| Crystal | Space group | Method | ΔE<sub>f</sub> [eV per atom] |
|---|---|---|---|
| cubic BrH<sub>3</sub>K<sub>4</sub> | Pm-3m | DFT-PBE | -0.55 |
| SrSn2As2 | P-3m1 | r2SCAN+rVV10 | -0.61 |